Crystal  Symmetry  Theory  Remark  Result
Rb2AuI8  C2/m  r2SCAN+rVV10  -  electric field gradient Vzz at Rb -1.13 ×10²¹ V/m²; ηQ(Rb) 0.06; size of the Rb NMR quadrupolar coupling CQ 3.66 MHz; highest Rb NQR frequency 1.83 MHz
Pd2IrTe6  C2/m  r2SCAN+rVV10  -  interband ε2 at 3 eV 11; interband ε2 at 5 eV 6.0
rock-salt YBi  Fm-3m  r2SCAN + spin-orbit coupling  The undoped crystal's own electrons and holes change the coefficient by 10 μV/K or more up to 10²¹ per cm³ at 300 K, up to 10²¹ at 600 K and up to 10²¹ at 900 K, and the second set's often at heavier doping and lower temperature too. Those values, of which some even have their sign reversed, hang on the overlap, and on giving electrons and holes the same relaxation time. r2SCAN can close a real gap. HSE06 gives these bands no gap  electrical conductivity per relaxation time σ/τ of the undoped material at 300 K 130 ×10¹⁸ per Ω m s; electrical conductivity per relaxation time σ/τ of the undoped material at 600 K 130 ×10¹⁸ per Ω m s; electrical conductivity per relaxation time σ/τ of the undoped material at 900 K 130 ×10¹⁸ per Ω m s
Ba3Pd2Sn4  C2/m  r2SCAN meta-GGA  -  N(EF) with SOC 0.50 per eV per atom